{"formula": "silver copper sulfide", "sg": "Ima2", "xc": "rev-vdW-DF2", "median optical transition energy E_med [eV]": 3.327}
{"formula": "Sc₆SbSe₄", "sg": "C2/m", "xc": "r2SCAN, with independent particles", "optical constant k of the film at 365 nm": 1.59, "film RI at 365 nm": 2.23}